Within r2SCAN+rVV10, Ca4SbBr5 (space group P2/m) is found to have a magnetic moment per formula unit of 0.00 μB.
Within r2SCAN+D3(BJ), trigonal Sn3V2S3Se7 (space group P3m1) (remark: another spin order may be lower) is found to have a magnetic moment of 2.06 μB per formula unit.
cubic Fe3Co3Ga2 intermetallic (space group Pn-3m) was studied in PBE, where its M_tot per f.u. equals 10.35 μB.
orthorhombic indium gallium sulfide InGaS3 (space group Cmc21) was studied in r2SCAN+rVV10, where its net moment equals 0.00 μB/formula unit.
monoclinic yttrium chromium sulfide Y2Cr2S5 (space group P21/c) was studied in r2SCAN+rVV10 (remark: the magnetic order is undecided), where its magnetic moment per formula unit equals 4.00 μB.
Li4Cd3ZnP4 (space group P-4m2) was studied in r2SCAN, where its M_tot per f.u. equals 0.00 μB.
Within vdW-DF-cx, monoclinic Tl3O2H2Cl (space group C2/m) is found to have a total magnetic moment of 0.00 μB per formula unit.
monoclinic antimony sulfide iodide (space group C2/m) was studied in r2SCAN+rVV10, where its net moment per formula unit equals 0.00 μB.
Within r2SCAN, spinel MgIn2O4 (space group Fd-3m) is found to have a net magnetic moment of 0.00 μB per formula unit.
Within r2SCAN, cubic KFe4Bi12 intermetallic (space group Im-3) is found to have a net magnetic moment of 9.88 μB per formula unit.
Within r2SCAN+rVV10, rhombohedral CdTeI6 (space group R3) is found to have a net moment of 0.00 μB/formula unit.
rhombohedral lanthanum nickel tantalum oxide LaNi2TaO6 (space group R3) was studied in AM05+SOC, where its magnetic moment equals 0.00 μB per formula unit.